Q: What does r²SCAN+rVV10 give for P6_3/mmc AuSn(10-11)/F-43m InSb(100)?
A: The shortest distance across is 2.69 Å.

Task: estimate the r²SCAN+rVV10 result for I41md NbAs(001) on P63/mmc Ru(0001), fit 2.
Answer: shortest distance across 2.55 Å

Task: estimate the r²SCAN+rVV10 result for P6/mmm SrPd5(0001) on R-3c LaAlO3(0001).
Answer: shortest distance across 2.06 Å and interface dipole 1.11 eV

Q: What does r²SCAN+rVV10 give for P4/mbm Hf3Ge2(100)/Fm-3m RbBr(110)?
A: The shortest distance across is 2.71 Å and the interface dipole is 1.71 eV.

Task: estimate the r²SCAN+rVV10 result for Pm-3m TbZn(111) on P-3m1 SnS2(0001).
Answer: shortest distance across 2.34 Å and interface dipole -2.80 eV

Q: What does r²SCAN+rVV10 give for I4/mmm Pt2Si(101)/I4/mmm Bi2O2Te(101)?
A: The shortest distance across is 2.69 Å and the interface dipole is 1.25 eV.

Task: estimate the r²SCAN+rVV10 result for Cmcm CrB(111)/Fddd Sc2Se3(001).
Answer: shortest distance across 2.50 Å and interface dipole 0.56 eV

Task: estimate the r²SCAN+rVV10 result for P6_3/mmc C(0001)/P2_1/m TiS3(001).
Answer: shortest distance across 3.43 Å and interface dipole -0.73 eV